DFT results

[DFT (r2SCAN)] Cu₂InF₈ [C2/m, #12]: net moment = 0.00 μB/formula unit
[DFT (r2SCAN)] Ga₂Se₃ [R3̄c, #167]: M_tot = 0.00 μB per formula unit
[DFT (r2SCAN)] Mn3Al [P63/mmc]: total magnetic moment = 3.83 μB per formula unit
[DFT (PBE)] GdAsTe [P6̄2m, #189]: total spin moment per formula unit = 0.00 μB